r²SCAN+rVV10 run on a-S0.76Se0.19As0.05 (remark: a learned potential made the glass) finished: density = 2.573 g/cm³, Young's modulus = 10.206 GPa, mean coordination = 2.047, mean bond length = 2.144 Å, formation energy = 0.074 eV/atom
DFT-r2SCAN run on columbite CaNb2O6 finished: density = 4.72 g/cm³, energy above competing phases = -34 meV/atom, cohesive energy = 6.68 eV/atom; vs lab value: density = 4.7 g/cm³ (orthorhombic, single crystal, directly measured, not X-ray, direct density measurement)
a learned potential run on a-Te0.7Si0.18As0.12 finished: density = 4.867 g/cm³, number density = 28.354 atoms/nm³, mean coordination = 2.569
r²SCAN+rVV10 run on tetragonal zircon BiVO4 (I4_1/amd, tetragonal) finished: density = 6.31 g/cm³, energy above competing phases = 18 meV/atom, cohesive energy = 5.28 eV/atom; vs lab value: density = 6.25 g/cm³ (dreyerite, X-ray)
DFT-r2SCAN run on K2ZnSiTe4 (I-42m, tetragonal) finished: density = 4.40 g/cm³, energy above competing phases = 1 meV/atom, cohesive energy = 2.86 eV/atom
DFT-r2SCAN run on Ti3Ge (I-4) finished: density = 5.36 g/cm³, energy above competing phases = 16 meV/atom, cohesive energy = 4.97 eV/atom, states at Fermi level = 0.82 per eV per atom
DFT-r2SCAN run on Hf2TiRu2NiGa2Al (Pm, monoclinic) finished: density = 9.844 g/cm³, mean distance to the nearest neighbour = 2.559 Å, lattice constant a = 7.048 Å, lattice constant b = 3.221 Å, lattice constant c = 7.049 Å, β of the conventional cell = 118.7 °
a learned potential run on amorphous silicon aluminum titanium oxynitride (Si0.64Al0.28Ti0.08O1.544N0.211) finished: density = 2.543 g/cm³, number density = 74.001 atoms/nm³, mean coordination of the cations = 4.116